First-principles data

Calculations on FeTe (P6₃/mmc, #194) with r2SCAN meta-GGA (remark: other calculations of this phase find no net moment) yield a total spin moment per formula unit of 2.80 μB.
With AM05, we obtain for perovskite CoRbF₃ (remark: in its own antiferromagnetic order) a total spin moment per formula unit of 0.00 μB.
Calculations on CsLuMnO3 (Cmcm) with r2SCAN+U yield a total spin moment per formula unit of 0.00 μB.
Calculations on IrTlS₂ (R3̄m, #166) with r2SCAN+rVV10 yield a total spin moment per formula unit of 0.00 μB.
With PBEsol+SOC, we obtain for Mn2As (P4/nmm) (remark: other calculations of this phase find no net moment) a total spin moment per formula unit of 5.91 μB.
Calculations on VMn3Ge2C2 (P3m1) with optPBE-vdW (remark: another spin order may be lower) yield a total spin moment per formula unit of 5.55 μB.
With r2SCAN+U, we obtain for Sr2CuOsO6 (I4/m) a total spin moment per formula unit of 1.0 μB.
With r2SCAN meta-GGA, we obtain for ZnPt₄Ni₃ (I4/mmm, #139) a total spin moment per formula unit of 3.79 μB.
With r2SCAN meta-GGA, we obtain for VPt8 (I4/mmm) (remark: the magnetic order is undecided) a total spin moment per formula unit of 0.15 μB.
With PBE0, we obtain for KCN (I4mm) a total spin moment per formula unit of 0.00 μB.
With MGGAC, we obtain for Nb5Cr4Fe (P4/mmm) a total spin moment per formula unit of 3.37 μB.
With DFT (PBEsol), we obtain for Cu₂RhFe₅ (I4/mmm, #139) (remark: another spin order may be lower) a total spin moment per formula unit of 13.63 μB.
With HSE06 hybrid DFT, we obtain for Cu₇V (Fm3̄m, #225) (remark: another spin order may be lower) a total spin moment per formula unit of 2.93 μB.
With r2SCAN meta-GGA, we obtain for Zn₃IrNi₆ (P2₁/m, #11) a total spin moment per formula unit of 0.00 μB.
Calculations on L12 GaFe₃ with r2SCAN meta-GGA yield a total spin moment per formula unit of 7.25 μB.
With r2SCAN meta-GGA, we obtain for GaFeMnV (P4₂/mmc, #131) (remark: doubtful: the cell isn't fully relaxed; another spin order may be lower) a total spin moment per formula unit of 3.71 μB.
With rev-vdW-DF2, we obtain for PbCl2-type BaBr₂ a total spin moment per formula unit of 0.00 μB.
Calculations on TiV2 (I4/mmm) with r2SCAN+rVV10 yield a total spin moment per formula unit of 0.00 μB.
Calculations on Zn₅Ni₇C₃ (Pmma, #51) with DFT (PBE) yield a total spin moment per formula unit of 0.00 μB.
With r2SCAN meta-GGA, we obtain for InZn₃N₃ (R3m, #160) a total spin moment per formula unit of 0.00 μB.
With DFT (PBEsol), we obtain for ScTa4C4 (I4/m) a total spin moment per formula unit of 0.00 μB.
With r2SCAN meta-GGA, we obtain for Ga₁₁InSi₃₆C₃₆N₁₂ (Cm, #8) a total spin moment per formula unit of 0.00 μB.
With MS-B86bl, we obtain for MoSrF₆ (R3̄m, #166) (remark: another spin order may be lower) a total spin moment per formula unit of 2.0 μB.
With HSE06+D3, we obtain for Al₂CdPoTe₃ (P3m1, #156) a total spin moment per formula unit of 0.00 μB.